Calculated properties

Crystal, Symmetry, Method, Remark, Result
SnGe23O48, C2, r2SCANh, -, magnetic moment 0.00 μB/formula unit
K2MnO3, P-1, r2SCAN+U, -, magnetic moment 0.00 μB/formula unit
Pt3Ni, R-3m, r²SCAN, -, total spin moment per formula unit 1.73 μB
Ba5C2F2, C2/m, r²SCAN, the magnetic order is undecided, net moment 0.00 μB/formula unit
Ba2AgTaO5, P21/m, r²SCAN, -, total moment μ_tot 0.00 μB per formula unit
Rh2ZrAl, Fm-3m, r²SCAN, the magnetic order is undecided, total spin moment 0.2 μB per formula unit
NbMo3Se5Te3, P3m1, BEEF-vdW, another spin order may be lower, net moment per formula unit 0.64 μB
MnRh5Cu2, I4/mmm, r²SCAN, -, total spin moment 0.00 μB per formula unit
MnPt8Cu2, C2/m, r²SCAN, -, total spin moment 0.00 μB/formula unit
Ni2OTe, P2_1/m, PBE+U, another spin order may be lower, net magnetic moment 0.58 μB/formula unit
Ba3ReO6, I4/m, r²SCAN, another spin order may be lower, net magnetic moment 1.0 μB/formula unit
L12 Mn3Ge, -, LDA, other calculations of this phase find no net moment, total spin moment 4.66 μB per formula unit
TiRh3H, Pm-3m, r2SCAN+rVV10, -, net magnetic moment 0.00 μB per formula unit
La5YCo3, C2/m, r²SCAN, -, total moment μ_tot 0.00 μB per formula unit
Ti2Ni3Pd3, P63/mmc, r²SCAN, -, magnetic moment per formula unit 0.00 μB
FeCo2, P-3m1, optB88-vdW, -, net magnetic moment 5.76 μB/formula unit
CsW2O2N3, P321, HSEsol, -, total spin moment per formula unit 0.00 μB
Tl2BaO2, R-3m, r2SCAN+rVV10, -, magnetic moment per formula unit 0.00 μB
TlTiOSe, Pmm2, r²SCAN, -, total magnetic moment 0.45 μB per formula unit
Sc2NiGaGe5, Amm2, r²SCAN, -, magnetic moment per formula unit 0.00 μB
NbMo3O11, Cm, r2SCAN+rVV10, -, total spin moment per formula unit 0.00 μB
Au2In2Ga, P6_3/mmc, r²SCAN, -, magnetic moment 0.00 μB per formula unit
Ca2UN3, C2/m, r²SCAN, -, net magnetic moment 0.00 μB per formula unit
MnFe2Cl6, Ibam, r2SCAN+U+rVV10, -, total spin moment per formula unit 0.00 μB